Calculated properties

## boron-doped diamond (C) with [B] = 10^19.3 cm⁻³ grown at 1700 °C
r2SCAN results
log₁₀ of the valence-band hole concentration in cm⁻³: 18.20
acceptor level above the valence band maximum: 0.244 eV
supersaturation Δμ: -0.836 eV